First-principles data

BEEF-vdW predicts that NbVN (space group P4/nmm) has a unit cell volume of 70.78 Å³ and a number of formula units Z of 2.
hybrid DFT (HSE06) gives CuAlSeS (space group I212121) a unit cell volume (16 atoms) of 323.8 Å³.
MACE-MPA-0 (machine-learned potential) gives ordered Sn0.25Ge0.125Si0.625 (space group #35) a unit cell volume of 387.0 Å³ and a number of atoms in the cell of 16.
SevenNet-l3i5 (machine-learned potential) gives intermetallic Sc4Pd2HgIn (space group #12) a unit cell volume of 323.8 Å³ and a number of formula units Z of 2.
DFT (PBE) gives SbGaN2 (space group #156) a unit cell volume (Z = 1) of 68.00 Å³ and a volume per atom of 17.00 Å³.
r2SCAN+rVV10 gives Te2Se (space group #63) a unit cell volume of 395.9 Å³ and a number of atoms in the cell of 12.
DFT (PBEsol) gives In5P2As3 (space group R3m) a unit cell volume (hexagonal axes, 30 atoms) of 810.9 Å³.
PBE+U predicts that the cesium lanthanum vanadium oxide Cs2LaV2O7 (space group #2) has a unit cell volume of 384.0 Å³, a number of atoms in the cell of 24 and a volume per atom of 16.00 Å³.
PET-OMAD-S (machine-learned potential) predicts that CuAu-ordered Al0.5Ga0.5As has a unit cell volume of 91.34 Å³ and a number of atoms in the cell of 4.
PET-OMat-S (machine-learned potential) predicts that ζ-Ta4C3 has a unit cell volume (hexagonal axes) of 260.2 Å³ and a number of formula units Z of 3.
OFR2 gives intermetallic SrMg2PtIn (space group #107) a unit cell volume of 241.4 Å³ and a number of atoms in the cell of 10.
DFT (LDA) gives MoVS3Te (space group P3m1) a unit cell volume of 109.2 Å³ and a number of atoms in the cell of 6.
SevenNet-0 (machine-learned potential) gives Ga4PAsSb2 (space group Cm) a unit cell volume of 411.1 Å³, a number of formula units Z of 2 and a volume per atom of 25.69 Å³.
DFT (r2SCAN) gives intermetallic CaAg4Ga2 (space group #166) a unit cell volume (hexagonal axes, 21 atoms) of 413.9 Å³.
hybrid DFT (HSE06) gives Sc3As2S (space group Immm) a unit cell volume of 233.4 Å³, a number of formula units Z of 2 and a volume per atom of 19.45 Å³.
r2SCAN+rVV10 predicts that CrSiS3 (space group #148) has a unit cell volume (hexagonal axes, 30 atoms) of 565.5 Å³.